Formula; Symmetry; Case; Theory; Remark; Result
MgCl2/MoSTe vdW heterojunction; -; -; r2SCAN+rVV10 with HSE06 band edges; this method failed a lab check: barrier for holes; VBM of MoSTe relative to MgCl2 4.54 eV
Na3SbF6; P21/c, no. 14; Mössbauer hyperfine parameters of 121Sb; r2SCAN meta-GGA; -; "Sb isomer shift relative to InSb -12.45 mm/s; Sb Mössbauer quadrupole coupling constant e²qQ -1.05 mm/s; EFG V_zz (Sb) 2.40 ×10²¹ V/m²; η_Q(Sb) 0.95"
Au5Ag; P-62m, no. 189; [0001]–[11-20] shear strain: +0.75%; PET-OMAD-S (machine-learned potential); -; min. optical phonon freq. at Γ (imag. as negative) 48.75 1/cm
Sc6IrGa5; Cmmm, no. 65; -; r2SCAN meta-GGA; -; DOS at the Fermi level 0.29 per eV per atom
Aurivillius-phase Bi2W2O9; Pbcn, no. 60; -; r2SCAN meta-GGA; -; "centre wavenumber of the strongest Raman band 798 1/cm; area % of the strongest Raman peak 28; Raman efficiency (strongest line) 1700 ×10⁻⁹ per cm per sr; total Raman scattering efficiency S 6000 ×10⁻⁹ per cm per sr; mean optical dielectric constant 5.58"
CaMnNiAs2; I-4m2, no. 119; -; r2SCAN meta-GGA; -; "maximum ρλ over the transport axes 20.2 ×10⁻¹⁶ Ω m²; current spin polarisation P 63 %"
Si2Se; Pmmn; -; r2SCAN+rVV10; -; bulk modulus 40 GPa
ordered CdTe0.25Se0.75; R3m, no. 160; N_Se defect, crystallographic site 3a located at 0, 0, 0.06; r2SCAN+rVV10 with HSE06 band edges; -; "acceptor ionization energy (−1/0) 0.09 eV; E_c − ε(−1/0) 0.83 eV"
full-Heusler ScNi2In (111) surface; -; outermost layer a half-occupied layer of Ni, subsurface In and, on the other side, outermost layer a half-occupied layer of Ni, subsurface Sc; r2SCAN meta-GGA; -; "averaged surface energy E_surf 1.74 J/m^2; average isotropic surface stress (positive = tensile) 1.9 N/m"
ZnTe; F-43m, no. 216; migration of the Se_Te–V_Te pair, zinc-blende, +2 charge state; r2SCAN meta-GGA; -; "3D migration barrier 1.76 eV; highest solute-jump saddle-point energy E_sp 1.76 eV"
MoCr2; Fd-3m; -; r2SCAN+rVV10; -; "a-axis plasma frequency 3.45 eV; plasma frequency ω_p along b 3.45 eV; plasma energy along the c direction 3.45 eV; intraband plasma frequency maximised over crystal directions 3.45 eV"
KSr3N6; P4/nmm; -; r2SCAN+rVV10; -; formation energy from the elements -0.61 eV atom⁻¹
Cu2ScGaO4; P-3m1, no. 164; H_i defect; r2SCAN with HSE06 band edges; -; "acceptor ionization energy (−1/0) 2.25 eV; E_c − ε(−1/0) 0.27 eV"
Bi2O2S; Pnnm, no. 58; -; HSE06 hybrid DFT; -; theoretical VBM–CBM gap 1.58 eV
BaPbHgO2Br2 (010) surface; Cm, no. 8; film 6.2 angstroms in thickness; HSE06 hybrid DFT; -; theoretical E_g^dir 3.840 eV
AgCd2GaS4; Pmn21; -; r2SCAN meta-GGA; -; "α_a (300 K) 11.5 ppm/K; coefficient of linear thermal expansion (CLTE) parallel to b at 300 K 3.8 ppm/K; linear thermal expansion coefficient along the c axis at 300 K 5.0 ppm/K"
Ag(C8H6ON4S)(PF6); Cm, no. 8; -; r2SCAN meta-GGA; -; "powder SHG coefficient 19.4 pm/V; d_max for E(2ω) ∥ E(ω) 34.0 pm/V; Miller's rule coefficient Δ 2.131 pm/V"
NaLiPaTe3; Cmcm, no. 63; -; r2SCAN+rVV10; -; "per-atom electron population of the occupied Pa(6d) states 2.6; per-atom electron population of the occupied Pa(5f) states 1.8; centroid of the occupied Pa 5f PDOS (E_VBM = 0) -0.69 eV; per-atom electron population of the occupied Te(5s) states 1.7; centroid of the occupied Te 5s PDOS (E_VBM = 0) -10.79 eV; per-atom electron population of the occupied Te(5p) states 4.6"
La2ScAlO6; P21/c, no. 14; La_Sc defect, optimal growth conditions for forming the defect; r2SCAN with HSE06 band edges; further charges may be stable; "formation energy (charge +2, Fermi level at VBM) 2.12 eV; formation energy (charge +1, Fermi level at VBM) 1.88 eV; formation energy (charge 0, Fermi level at VBM) 2.68 eV"
RhPt2Zn3 (110) surface; P4/mmm, no. 123; film 10.7 angstroms in thickness; BEEF-vdW; -; specific surface energy 1.39 J/m^2
MgCuAu4; C2/m, no. 12; -; r2SCAN meta-GGA; -; "imaginary part of the dielectric constant due to interband transitions at 0.5 eV 78; imaginary part of the dielectric constant due to interband transitions at 0.75 eV 31; imaginary part of the dielectric constant due to interband transitions at 1 eV 19; imaginary part of the dielectric constant due to interband transitions at 1.25 eV 18; imaginary part of the dielectric constant due to interband transitions at 1.5 eV 11; imaginary part of the dielectric constant due to interband transitions at 2 eV 7.2"
ordered Cd0.125Zn0.875Se; F-43m, no. 216; Pr_Cd defect; HSE06 hybrid DFT; "further charges may be stable; 4f levels left out"; "ε(0/+1) − E_v 2.19 eV; donor ionization energy (0/+1) 0.02 eV"
ordered CdS0.25Se0.5Te0.25 (100) surface; I-42m, no. 121; film 9.2 angstroms in thickness; GGA-PBEsol; doubtful: the cell's symmetry or starting geometry may have kept it from a lower structure; theoretical VBM–CBM gap 0.42 eV
NiMnS3; R-3; -; r2SCAN + SOC; -; "orbital magnetic moment of nickel with spins along c 0.063 μ_B; m_orb(Ni) for M ∥ a 0.067 μ_B"